Ir2PtAl4 in R-3m
functional: HSEsol
cell volume (hexagonal axes, Z = 3): 306.9 Å³
volume per atom: 14.62 Å³

chromium tantalate in #109
functional: PET-OMat-S (machine-learned potential)
cell volume (Z = 4): 271.5 Å³

TiRu2RhAl2 in Cmmm
functional: r²SCAN+SOC
cell volume (12 atoms): 163.7 Å³

Sr3CaGa2 in P4/mmm
functional: r2SCAN
cell volume: 213.1 Å³
number of formula units Z: 1
volume per atom: 35.51 Å³

Ta₂TeS₃ in #44
functional: r²SCAN+rVV10
cell volume: 519.6 Å³
number of atoms in the cell: 24

ScCuSe₂ in #62
functional: PBEsol
cell volume: 319.0 Å³
number of formula units Z: 4

tantalum diarsenide in #71
functional: r2SCAN
cell volume: 219.6 Å³
number of formula units Z: 4

Ca2InSn2 in P4/mnc
functional: r2SCAN
cell volume (Z = 4): 576.8 Å³

CoB2 in P63/mmc
functional: PBEsol
cell volume: 45.44 Å³
number of formula units Z: 2

CaZn₃O₄ in #160
functional: PBEsol
cell volume (hexagonal axes, 24 atoms): 313.4 Å³

Zr₄C₃N in #221
functional: PBEsol
cell volume (Z = 1): 99.86 Å³

LiScS₂ in #164
functional: rSCAN
cell volume (Z = 1): 72.14 Å³
volume per atom: 18.04 Å³

Cs₃CuSi₄ in #59
functional: HSE06
cell volume (16 atoms): 553.4 Å³

lead aluminate in #40
functional: LDA
cell volume (Z = 4): 381.8 Å³
volume per atom: 13.64 Å³

K2SrNi4Ge4 in I4/mmm
functional: r²SCAN+rVV10
cell volume: 454.3 Å³
number of formula units Z: 2

K₂LiCuTe₂ in #115
functional: r²SCAN+rVV10
cell volume: 165.4 Å³
number of formula units Z: 1

MgRh₂Ga in #225
functional: r2SCAN
cell volume: 221.9 Å³
number of atoms in the cell: 16

C₆H₅FN₂S₂ in #14
functional: r²SCAN+D3(BJ)
cell volume: 701.9 Å³
number of formula units Z: 4

YCuS₂ in #12
functional: r2SCAN
cell volume (16 atoms): 328.3 Å³

WNi12Sn2Te2 in I4mm
functional: PBEsol
cell volume: 457.0 Å³
number of formula units Z: 2

SnGe₇ in #121
functional: r2SCAN
cell volume: 318.1 Å³
number of formula units Z: 2

Nb₆Cr₅Ni in #71
functional: HSE06
cell volume (24 atoms): 347.5 Å³

Sr₂BiCoTi₂O₉ in #164
functional: r²SCAN+rVV10
cell volume: 169.7 Å³
number of formula units Z: 1

rhodium(III) oxide in #12
functional: r2SCAN
cell volume (40 atoms): 470.8 Å³
volume per atom: 11.77 Å³